Within r2SCAN + SOC, conduction electrons in lithium ditungstate in P-1 (remark: The electrons are so heavy that they may hop rather than move in bands, which the calculation assumes) is found to have a thermopower at 600 K for a doping level of 1e+18 cm⁻³ of -759 uV/K, a thermopower at 600 K for a doping level of 1e+19 cm⁻³ of -561 uV/K, a thermopower at 600 K for a doping level of 1e+20 cm⁻³ of -362 uV/K and a thermopower at 600 K for a doping level of 1e+21 cm⁻³ of -163 uV/K.

LaAuO2 in P6_3/mmc was studied in DFT (r2SCAN), where its volume equals 19.4 A^3/atom.